## Ba4 Nb3 O12 Ti1 (Im-3m, #229)
r²SCAN+U results
energy above hull: 2 meV/atom
states at Fermi level: 0.25 per eV per atom
unenhanced Sommerfeld coefficient: 11.8 mJ/(mol K²)
density: 6.54 g/cm³

## Cu3Au-type TiPt3
PBEsol+DMFT results
electronic heat capacity coefficient γ: 2.968 mJ/(mol K²)

## Nb1 V1 W2 (Fm-3m, #225)
DFT (r2SCAN) results
lowest optical phonon at the zone centre (negative if imaginary): 154.4 cm⁻¹
mean linear thermal expansion coefficient at 300 K: 5.799 10⁻⁶/K
mean Grüneisen parameter at 300 K: 1.725
heat capacity at constant pressure at 300 K: 95.60 J/(mol K)
entropy at 298.15 K: 122.60 J/(mol K)

## Au1 La1 Si3 Y1 (Fmmm, #69)
DFT (r2SCAN) results
energy above hull: 8 meV/atom
cohesive energy: 5.11 eV/atom
states at Fermi level: 0.31 per eV per atom
unenhanced Sommerfeld coefficient: 4.38 mJ/(mol K²)
density: 6.65 g/cm³
formation energy with spin-orbit coupling: -0.886 eV/atom

## a-LaO1.072N0.285
r²SCAN+rVV10 results
remark: a learned potential made the glass
vibrational entropy at 300 K: 3.40 k_B per atom
zero-point energy: 45.3 meV/atom

## Ag8Zn2Al (C2/m)
DFT (r2SCAN) results
energy above hull: 24 meV/atom
cohesive energy: 2.71 eV/atom
states at Fermi level: 0.25 per eV per atom
unenhanced Sommerfeld coefficient: 6.5 mJ/(mol K²)
density: 9.37 g/cm³

## Nb1 Ni3 (Fmmm, #69)
DFT (PBEsol) results
mean linear thermal expansion coefficient at 300 K: 8.874 10⁻⁶/K
mean Grüneisen parameter at 300 K: 1.904
heat capacity at constant pressure at 300 K: 95.16 J/(mol K)
entropy at 298.15 K: 114.28 J/(mol K)

## B2 Mn1 (C2/m, #12)
PBEsol+DMFT results
electronic heat capacity coefficient γ: 5.739 mJ/(mol K²)
experimental value: B2 Mn1 (P6/mmm): Sommerfeld coefficient = 2.799 mJ/(mol K²)

## Fe3Ga4 with 5/12 substitution of Ga atoms by Sb
DFT (r2SCAN) results
remark: it fails the test of stability
volume change on forming from the elements: -12.01 %
heat of formation: 0.1167 eV/atom
energy above competing phases: 0.2791 eV/atom

## Mn1 Pd2 Te3 (P21/m, #11)
r²SCAN+rVV10 results
energy above hull: 133 meV/atom
cohesive energy: 3.62 eV/atom
states at Fermi level: 0.57 per eV per atom
unenhanced Sommerfeld coefficient: 8.04 mJ/(mol K²)
density: 7.66 g/cm³
formation energy with spin-orbit coupling: -0.301 eV/atom

## Al1 Fe14 Zn1 (P4/mmm, #123)
DFT (r2SCAN) results
energy above hull: 13 meV/atom
cohesive energy: 4.44 eV/atom
states at Fermi level: 0.59 per eV per atom
unenhanced Sommerfeld coefficient: 22.2 mJ/(mol K²)
density: 7.63 g/cm³

## V2 W7 (P-3m1, #164)
DFT (r2SCAN) results
energy above hull: 0.0 meV/atom
cohesive energy: 7.32 eV/atom
states at Fermi level: 0.38 per eV per atom
unenhanced Sommerfeld coefficient: 8.10 mJ/(mol K²)
density: 16.74 g/cm³
formation energy with spin-orbit coupling: -0.076 eV/atom

## CoRuAs2 (P21/m), on the lattice of CoRuP2
PBEsol+DMFT results
electronic heat capacity coefficient γ: 2.952 mJ/(mol K²)

## In1 O1 Sc1 Y2 (P4/mmm, #123)
DFT (r2SCAN) results
energy above hull: 30 meV/atom
cohesive energy: 5.08 eV/atom
states at Fermi level: 0.74 per eV per atom
unenhanced Sommerfeld coefficient: 8.75 mJ/(mol K²)
density: 5.75 g/cm³

## Aurivillius-phase SrBi2Ta2O9 (Cmc21)
a learned potential, harmonic, at constant volume, without any electrons' part, on a structure that the potential relaxed and DFT didn't results
harmonic heat capacity at 298 K by a learned potential: 279 J/(mol K)
experimental value: heat capacity = 286.6 J/(mol K) (298.15 K)

## Te (R-3)
r²SCAN+rVV10 results
isochoric heat capacity (50 K): 15.2 J/(mol K)
isochoric heat capacity (100 K): 21.5 J/(mol K)
isochoric heat capacity (200 K): 24.0 J/(mol K)
isochoric heat capacity (298 K): 24.5 J/(mol K)
isochoric heat capacity (600 K): 24.8 J/(mol K)
isochoric heat capacity (1000 K): 24.9 J/(mol K)
experimental value: Te (γ-Se type, P3121): heat capacity = 25.6 J/(mol K)